HSE06 run on NaNb₃O₈ [C2/c] finished: density = 4.871 g/cm³, mean distance to the nearest neighbour = 1.898 Å, lattice constant a = 9.663 Å, lattice constant b = 11.80 Å, lattice constant c = 5.142 Å, β of the conventional cell = 91.74 °
r2SCAN run on defect chalcopyrite HgAl₂Te₄ finished: density = 5.51 g/cm³, energy above competing phases = -22 meV/atom, cohesive energy = 2.87 eV/atom [measured: density 5.816 g/cm³ (chalcopyrite type, tetragonal, X-ray density)]
r2SCAN+rVV10 run on Ba₇In₃O₂ [Cmmm] finished: density = 5.65 g/cm³, energy above competing phases = 6 meV/atom, cohesive energy = 3.73 eV/atom, states at Fermi level = 0.52 per eV per atom
r2SCAN run on Be₃CoS₄ [Pmn2₁] finished: density = 2.88 g/cm³, energy above competing phases = 41 meV/atom, cohesive energy = 4.50 eV/atom
r2SCAN run on P₄O₁₀ [I4̄3m], ISPIN = 1 finished: density = 1.95 g/cm³, cohesive energy = 5.07 eV/atom [measured: P4O10 (phase not stated): density 2300 kg/m³, or 2.3 g/cm³ (298 K), cohesive energy 6734.3 kJ/mol (enthalpy of atomisation at 298 K)]
r2SCAN+rVV10 run on CaBiBS₄ [C2/m] (remark: elastically unstable) finished: density = 3.99 g/cm³
r2SCAN run on Hf₃Tl₂C₂ [C2/m] finished: density = 13.15 g/cm³, cohesive energy = 6.15 eV/atom, states at Fermi level = 0.474 per eV per atom